Crystal & Symmetry & Case & Method & Result \\
\hline
LiNb₃O₈ & Cmcm & electron carriers & HSE06 + spin-orbit coupling & Seebeck coefficient S at T = 600 K and doping concentration 1e+18 cm⁻³ -644 μV/K; Seebeck coefficient S at T = 600 K and doping concentration 1e+19 cm⁻³ -446 μV/K; Seebeck coefficient S at T = 600 K and doping concentration 1e+20 cm⁻³ -251 μV/K; Seebeck coefficient S at T = 600 K and doping concentration 1e+21 cm⁻³ -75 μV/K \\
ordered Mg₀.₄Cd₀.₄Hg₀.₂Te & R3m & - & AM05 & effective mass of electrons 0.07 m₀ \\
enargite-type Cu₃PSe₄ & - & electron carriers & HSE06 + spin-orbit coupling & Seebeck coefficient S at T = 900 K and doping concentration 1e+18 cm⁻³ -626 μV/K; Seebeck coefficient S at T = 900 K and doping concentration 1e+19 cm⁻³ -451 μV/K; Seebeck coefficient S at T = 900 K and doping concentration 1e+20 cm⁻³ -265 μV/K; Seebeck coefficient S at T = 900 K and doping concentration 1e+21 cm⁻³ -115 μV/K \\
BaNb₂O₆ & C2/m & evaluated at temperature T = 300 K & DFT-r2SCAN & median phonon MFP for thermal transport 8.4 nm; median heat-carrier speed 2.6 km/s; median heat-carrier lifetime 3.8 ps \\
P₂Se₆Zr & R3 & positive charge carriers (holes) & HSE06 + spin-orbit coupling & maximum S²σ/τ at 300 K 14 ×10¹⁰ W/(m K² s); maximum S²σ/τ at 600 K 22 ×10¹⁰ W/(m K² s); maximum S²σ/τ at 900 K 24 ×10¹⁰ W/(m K² s) \\
Ba₂O₆PbZr & Fm3̄m & - & DFT-r2SCAN & effective mass of electrons 0.39 m₀ \\
Sc3TaN4 & Cmmm & (201) surface & RPBE & energy of nitrogen adsorption with the revised Perdew–Burke–Ernzerhof (RPBE) functional 0.99 eV \\
HoNaSe₂ & R3̄m & - & r2SCAN+rVV10 & electron effective mass in the ab plane 0.43 m₀; electron effective mass along c 0.66 m₀ \\
Zr3Fe2Si3 & Cmcm & - & DFT-r2SCAN & NN Fe–Si separation 2.30 angstrom; NN Zr–Si separation 2.75 angstrom \\
MgPd₅Sc₂ & Pbam & - & DFT-r2SCAN & NN Mg–Pd separation 2.67 angstrom; NN Sc–Pd separation 2.73 angstrom \\
MgPSeS2 & C2/m & - & r2SCAN+rVV10 & C11 104 GPa; C12 23.2 GPa; C13 4.6 GPa; C22 108 GPa; C23 4.3 GPa; C33 30.5 GPa \\
As2P & C2/m & - & r2SCAN+rVV10 and r2SCAN & frequency ω of the strongest infrared-active mode 314 cm-1; intensity of the strongest IR band 11.1 km/mol; sum of IR intensities 16.8 km/mol; frequency of the highest polar LO mode 387 cm-1 \\